r²SCAN+rVV10 predicts that Ga3AlPBiAs2 [Pm] (remark: doubtful: it includes the strain energy of another functional's geometry) has a formation energy per atom of -0.32 eV/atom.
r²SCAN and r²SCAN+rVV10 gives ordered W0.25Mo0.75Se0.5S1.5 [P3m1] (remark: signs depend on the cell's orientation) an ionic part of the EO coefficient r33 of -0.01 pm/V, an ionic part of the EO coefficient r22 of -0.01 pm/V, an ionic part of the EO coefficient r51 of 0.00 pm/V and an ionic part of the EO coefficient r13 of 0.00 pm/V.